Simulation summary

Hg2GeSiAs4 (I-4, tetragonal), Li on the Hg site, 2c site at fractional coordinates (0, 0.5, 0.25), growth optimized for forming this defect / r2SCAN+rVV10 with HSE06 band edges / E_f(q = 0, E_F = E_VBM) 0.12 eV / E_f(q = -1, E_F = E_VBM) 0.16 eV